First-principles data

- Pa2O3N (space group P-4m2): r2SCAN computed band gap 0.00 eV
- Ir5Fe (space group P4/mmm): r2SCAN density 20.29 g/cm³, energy above competing phases 41 meV/atom, cohesive energy 6.76 eV/atom, states at Fermi level 0.79 per eV per atom
- SiC (space group P3m1): HSEsol computed band gap 1.38 eV [experiment: SiC (4H, P63mc): band gap 3.23 eV (indirect)]
- HgAgSI (space group P212121): r2SCAN+D4 density 6.63 g/cm³, energy above competing phases -7 meV/atom [experiment: HgAgSI (low-temperature orthorhombic): density 6.68 g/cm³ (X-ray density)]
- γ-MoC, at 15 GPa: r2SCAN volume 9.9 Å³/atom
- B1 HfN, +3% biaxial strain in the (001) plane: r2SCAN (remark: without LO-TO splitting) highest zone-center phonon 519 cm-1
- BiAsI2Br4 (space group P-1): r2SCAN+D4 density 4.85 g/cm³
- ZnO (space group F-43m): PBEsol shear modulus (Hill average) 39.56 GPa, Young's modulus (Hill average) 108.8 GPa, elastic constant C11 170.6 GPa, elastic constant C12 132.4 GPa, elastic constant C44 64.16 GPa [experiment: ZnO (P63mc): Young's modulus 124 GPa (298 K); ZnO (wurtzite, P63mc): shear modulus 46.3 GPa (single crystal, 298 K, Hill average from single-crystal constants, ultrasonic pulse)]
- BiRaO2I (space group I41/amd): r2SCAN+rVV10 density 7.53 g/cm³, cohesive energy 4.27 eV/atom
- B2 LuIr (space group Pm-3m): LDA formation energy -0.89 eV/atom [experiment: formation enthalpy -171 kJ/mol (298 K, high temperature calorimetry)]
- TaNbSi (space group P3m1): r2SCAN resistivity times mean free path, ρλ (mean over directions) 14.27 10⁻¹⁶ Ω m², resistivity times mean free path, ρλ (in the basal plane) 12.80 10⁻¹⁶ Ω m², resistivity times mean free path, ρλ (along c) 18.54 10⁻¹⁶ Ω m², Poisson's ratio (Hill average) 0.387, longitudinal speed of sound in a polycrystal 4.807 km/s, transverse speed of sound in a polycrystal 2.068 km/s
- IrSbTe (space group P213): r2SCAN+rVV10 static dielectric constant 23.2
- Hf2TiSi3 (space group P-3m1): PBEsol Drude plasma energy (mean over directions) 2.543 eV, Drude plasma energy (in the basal plane) 2.341 eV, Drude plasma energy (along c) 2.904 eV, resistivity times mean free path, ρλ (mean over directions) 41.30 10⁻¹⁶ Ω m², resistivity times mean free path, ρλ (in the basal plane) 47.16 10⁻¹⁶ Ω m², resistivity times mean free path, ρλ (along c) 33.08 10⁻¹⁶ Ω m²
- LuLi3Sb2 (space group P-3m1): HSE06 computed band gap 0.19 eV
- zinc-blende CdTe, +1.5% biaxial strain in the (001) plane, other dimensions held: PBEsol computed smallest direct gap 0.506 eV [experiment: unstrained CdTe (F-43m): band gap 1.45 eV (298 K)]
- Al2NiS4 (space group P-3m1): r2SCAN+rVV10 density 2.96 g/cm³, energy above competing phases 16 meV/atom, cohesive energy 4.56 eV/atom